Crystal, Symmetry, System, Theory, Remark, Result, observed
EuMgH₄ (europium magnesium hydride), Cmc2₁, -, r2SCAN, -, shear modulus 29.5 GPa; Young's modulus 72.1 GPa; Poisson ratio 0.22; density 4.27 g/cm³; hydrostatic bulk modulus 41.4 GPa; universal anisotropy index 1.1, -
Mo2Fe21B6, Fm-3m, -, r²SCAN with spin–orbit coupling, -, spin magnetisation 1.79 T, -
stannite-type Cu₂MnGeTe₄, -, -, r²SCAN+rVV10, -, calculated band gap 0.29 eV, -
monoclinic gallium(III) oxide, -, carbon atom occupying an oxygen lattice site neighboring a fluorine atom occupying an oxygen lattice site, HSE06, C_O–F_O(+6) may not be converged; C_O(+5) may not be converged, binding energy (positive if they attract) (Fermi level at the host's own trapped hole's level) -1.24 eV, -
BaVWO₆ (barium vanadium tungsten oxide), C2, -, HSE06, -, electronic permittivity 4.07; refractive index 2.02; birefringence 0.355; reflectance below the gap 0.114; electronic polarisability 16.0 Å³ per formula unit, -
SrSn4Te5, Immm, -, r²SCAN with spin–orbit coupling, "The undoped crystal's own electrons and holes change the coefficient by 10 μV/K or more up to 10¹⁸ per cm³ at 600 K and up to 10¹⁹ at 900 K, and the second set's often at heavier doping and lower temperature too. Those values hang on the gap, and on giving electrons and holes the same relaxation time. r2SCAN usually makes a gap too narrow. HSE06 gives these bands a gap of 0.48 eV", "undoped Seebeck coefficient (c, 300 K) 144 μV/K; undoped Seebeck coefficient (c, 600 K) 71 μV/K; undoped Seebeck coefficient (c, 900 K) 9 μV/K", -
ZrO₂ (zirconium dioxide), Pca2₁, -, r2SCAN, -, lattice thermal conductivity along a at 300 K by the Boltzmann equation in r2SCAN 8.21 W/(m K); lattice thermal conductivity along b at 300 K by the Boltzmann equation in r2SCAN 7.78 W/(m K); lattice thermal conductivity along c at 300 K by the Boltzmann equation in r2SCAN 9.73 W/(m K); free path beyond which half of the heat is carried at 300 K by the Boltzmann equation in r2SCAN 31.1 nm; mean lattice thermal conductivity with one isotope of each element at 300 K by the Boltzmann equation in r2SCAN 8.66 W/(m K); share of the heat-carrying phonons' scattering that is by four-phonon collisions at 300 K by the Boltzmann equation in r2SCAN 2.6 %, "ZrO2 (phase not stated): thermal conductivity = 2 W/(m K) (ceramic, stabilised), thermal conductivity = 2 W/(m K) (typical value)"
Na₂TmWO₄(PO₄), Ibca, -, r2SCAN, 4f levels left out, calculated band gap 5.35 eV, -